Computed values

Crystal  Space group  Functional  Result
TaFeO4  P2/c  r²SCAN+U  unit cell volume (12 atoms) 131.3 Å³; volume per atom 10.94 Å³
MgRbCl3  P63/mmc  r²SCAN+rVV10  unit cell volume (Z = 4) 504.6 Å³
Cu2CoBaO4  P4/mmm  DFT (PBEsol)  volume of the conventional unit cell (Z = 1) 115.6 Å³
Ti4ZnN3  P63/mmc  r2SCAN meta-GGA  unit cell volume (Z = 2) 179.4 Å³
Bi2Sb2Se3TeS2  Cm  PET-MAD-S 1.6+D3(BJ) (machine-learned potential)  cell volume 561.9 Å³; number of formula units Z 2
Ta7BaO9  P4/mmm  DFT (PBEsol)  cell volume 215.0 Å³; number of atoms in the cell 17
white tin (Sn)  -  vdW-DF-cx  cell volume (4 atoms) 112.0 Å³; volume per atom 28.01 Å³
ZnHg2CdTe4  P3m1  HSE06 hybrid DFT  volume of the unit cell (8 atoms) 270.2 Å³; volume per atom 33.77 Å³
InPd3Mg3  R-3m  r2SCAN meta-GGA  unit cell volume (hexagonal axes, Z = 3) 381.1 Å³
Sc4CaO6  Cmcm  r2SCAN meta-GGA  unit cell volume (Z = 4) 510.0 Å³; volume per atom 11.59 Å³
Sc6O3N2  C2/m  r2SCAN meta-GGA  volume of the unit cell (22 atoms) 270.0 Å³
Pt9Si  P-62m  r2SCAN meta-GGA  cell volume V 160.2 Å³; number of formula units Z 1